Simulation summary

FrF₃ (P2₁2₁2₁, no. 19) was studied in r2SCAN shifted to the HSE06 gap, where its direct-transition absorption onset at α = 1 × 10⁴ cm⁻¹ equals 4.22 eV, its calculated offset of the absorption onset above the band gap equals 0.03 eV, its direct-transition absorption onset at α = 10 × 10⁴ cm⁻¹ equals 4.30 eV, its direct contribution to the absorption coefficient at 589 nm equals 0.00 per μm and its theoretical maximum power conversion efficiency of a 0.5 μm thick solar cell from direct absorption equals 0.0 %.

CsKPaF₆ (P3̄1c, no. 163) was studied in r2SCAN shifted to the HSE06 gap, where its direct-transition absorption onset at α = 1 × 10⁴ cm⁻¹ equals 4.93 eV, its calculated offset of the absorption onset above the band gap equals 1.95 eV, its direct-transition absorption onset at α = 10 × 10⁴ cm⁻¹ equals 5.17 eV, its direct contribution to the absorption coefficient at 589 nm equals 0.00 per μm and its theoretical maximum power conversion efficiency of a 0.5 μm thick solar cell from direct absorption equals 0.2 %.

Al(TeO₃)F (P2₁/c, no. 14) was studied in r2SCAN shifted to the HSE06 gap, where its direct-transition absorption onset at α = 1 × 10⁴ cm⁻¹ equals 5.50 eV, its calculated offset of the absorption onset above the band gap equals 0.01 eV, its direct-transition absorption onset at α = 10 × 10⁴ cm⁻¹ equals 5.72 eV, its direct contribution to the absorption coefficient at 589 nm equals 0.00 per μm and its theoretical maximum power conversion efficiency of a 0.5 μm thick solar cell from direct absorption equals 0.0 %.

Within r2SCAN+rVV10 shifted to the HSE06 gap, Cs₃Pb₂Cl₇ (I4/mmm, no. 139) is found to have a direct-transition absorption onset at α = 1 × 10⁴ cm⁻¹ of 3.10 eV, a calculated offset of the absorption onset above the band gap of 0.00 eV, a direct-transition absorption onset at α = 10 × 10⁴ cm⁻¹ of 3.76 eV, a direct contribution to the absorption coefficient at 589 nm of 0.00 per μm and a theoretical maximum power conversion efficiency of a 0.5 μm thick solar cell from direct absorption of 3.4 %.

HgFeBrF₄ (C2/m, no. 12) was studied in r2SCAN+U+rVV10 shifted to the HSE06 gap, where its direct-transition absorption onset at α = 1 × 10⁴ cm⁻¹ equals 3.10 eV, its calculated offset of the absorption onset above the band gap equals 0.04 eV, its direct-transition absorption onset at α = 10 × 10⁴ cm⁻¹ equals 4.35 eV, its direct contribution to the absorption coefficient at 589 nm equals 0.00 per μm and its theoretical maximum power conversion efficiency of a 0.5 μm thick solar cell from direct absorption equals 3.0 %.

Within r2SCAN+U shifted to the HSE06 gap, Zn₂Fe(PO₄)₂ (P1̄, no. 2) is found to have a direct-transition absorption onset at α = 1 × 10⁴ cm⁻¹ of 5.81 eV, a calculated offset of the absorption onset above the band gap of 2.19 eV, a direct-transition absorption onset at α = 10 × 10⁴ cm⁻¹ of 6.61 eV, a direct contribution to the absorption coefficient at 589 nm of 0.00 per μm and a theoretical maximum power conversion efficiency of a 0.5 μm thick solar cell from direct absorption of 0.0 %.

CsPaV2O8 (P-3m1) was studied in r2SCAN shifted to the HSE06 gap, where its direct-transition absorption onset at α = 1 × 10⁴ cm⁻¹ equals 4.80 eV, its calculated offset of the absorption onset above the band gap equals 0.06 eV, its direct-transition absorption onset at α = 10 × 10⁴ cm⁻¹ equals 4.85 eV, its direct contribution to the absorption coefficient at 589 nm equals 0.00 per μm and its theoretical maximum power conversion efficiency of a 0.5 μm thick solar cell from direct absorption equals 0.0 %.

Li₂Pb₂O₃ (P2₁/c, no. 14) was studied in r2SCAN+rVV10 shifted to the HSE06 gap, where its direct-transition absorption onset at α = 1 × 10⁴ cm⁻¹ equals 3.33 eV, its calculated offset of the absorption onset above the band gap equals 0.40 eV, its direct-transition absorption onset at α = 10 × 10⁴ cm⁻¹ equals 3.58 eV, its direct contribution to the absorption coefficient at 589 nm equals 0.00 per μm and its theoretical maximum power conversion efficiency of a 0.5 μm thick solar cell from direct absorption equals 2.0 %.

Within r2SCAN shifted to the HSE06 gap, GaAsO₄·H₂O (C2/c, no. 15) is found to have a direct-transition absorption onset at α = 1 × 10⁴ cm⁻¹ of 5.74 eV, a calculated offset of the absorption onset above the band gap of 0.57 eV, a direct-transition absorption onset at α = 10 × 10⁴ cm⁻¹ of 6.47 eV, a direct contribution to the absorption coefficient at 589 nm of 0.00 per μm and a theoretical maximum power conversion efficiency of a 0.5 μm thick solar cell from direct absorption of 0.0 %.

Within r2SCAN+U shifted to the HSE06 gap, Cr₂Ti₇O₁₇ (P1̄, no. 2) is found to have a direct-transition absorption onset at α = 1 × 10⁴ cm⁻¹ of 3.06 eV, a calculated offset of the absorption onset above the band gap of 0.26 eV, a direct-transition absorption onset at α = 10 × 10⁴ cm⁻¹ of 3.97 eV, a direct contribution to the absorption coefficient at 589 nm of 0.00 per μm and a theoretical maximum power conversion efficiency of a 0.5 μm thick solar cell from direct absorption of 3.9 %.

C₄H₂N₅O₆Rb (Pc, no. 7) was studied in r2SCAN+rVV10 shifted to the HSE06 gap, where its direct-transition absorption onset at α = 1 × 10⁴ cm⁻¹ equals 3.99 eV, its calculated offset of the absorption onset above the band gap equals 0.01 eV, its direct-transition absorption onset at α = 10 × 10⁴ cm⁻¹ equals 3.99 eV, its direct contribution to the absorption coefficient at 589 nm equals 0.00 per μm and its theoretical maximum power conversion efficiency of a 0.5 μm thick solar cell from direct absorption equals 0.0 %.

Rb₂Na₄P₆O₁₈·6H₂O (P1̄, no. 2) was studied in r2SCAN shifted to the HSE06 gap, where its direct-transition absorption onset at α = 1 × 10⁴ cm⁻¹ equals 7.67 eV, its calculated offset of the absorption onset above the band gap equals 0.61 eV, its direct-transition absorption onset at α = 10 × 10⁴ cm⁻¹ equals 8.86 eV, its direct contribution to the absorption coefficient at 589 nm equals 0.00 per μm and its theoretical maximum power conversion efficiency of a 0.5 μm thick solar cell from direct absorption equals 0.0 %.